## SnGeS4 (I-4), +4.5% biaxial strain in the (100) plane, other dimensions held
r²SCAN results
lowest optical-branch frequency at the BZ center (negative for an imaginary mode): 75.55 cm⁻¹

## hexagonal Cu<sub>2</sub>Ag<sub>3</sub>Zr<sub>3</sub> (P-62m, hexagonal)
r²SCAN results
lowest optical-branch frequency at the BZ center (negative for an imaginary mode): 87.44 cm⁻¹

## L21 AlCu<sub>2</sub>Ti, under biaxial strain of -0.8% in the (001) plane
PET-OMat-S (machine-learned potential) results
lowest optical-branch frequency at the BZ center (negative for an imaginary mode): 141.9 cm⁻¹

## B2 AlNi (Pm-3m, cubic), under +4.5% shear between [001] and [110]
GGA-PBEsol results
lowest optical-branch frequency at the BZ center (negative for an imaginary mode): 272.6 cm⁻¹

## trigonal InCu<sub>2</sub>LaO<sub>4</sub> (P-3m1, trigonal), under biaxial strain of -1.5% in the (0001) plane
GGA-PBEsol results
lowest optical-branch frequency at the BZ center (negative for an imaginary mode): 30.16 cm⁻¹

## rhombohedral VSe<sub>2</sub> (R3m, rhombohedral)
rVV10 results
lowest optical-branch frequency at the BZ center (negative for an imaginary mode): 117.4 cm⁻¹

## trigonal TiSeTe (P-3m1, trigonal)
rVV10 results
lowest optical-branch frequency at the BZ center (negative for an imaginary mode): 28.09 cm⁻¹

## rhombohedral InLi<sub>2</sub>AgF<sub>6</sub> (R3, rhombohedral)
SevenNet-0 (machine-learned potential) results
lowest optical-branch frequency at the BZ center (negative for an imaginary mode): 58.27 cm⁻¹